First-principles data

Mn$_{2}$VF$_{6}$ [P4$_{2}$/mnm] | r2SCAN+U | cell volume V (Z = 2) 233.6 Å³ | volume per atom 12.98 Å³
AlP [P$\bar{6}$m2] | DFT (PBE) | cell volume V 33.79 Å³ | number of formula units Z 1 | volume per atom 16.89 Å³
CaB$_{6}$ [Pm$\bar{3}$m] | r2SCAN+rVV10 | cell volume V (Z = 1) 70.49 Å³ | volume per atom 10.07 Å³
KPt$_{2}$Si$_{2}$ [I4/mmm] | r2SCAN meta-GGA | cell volume V (Z = 2) 190.7 Å³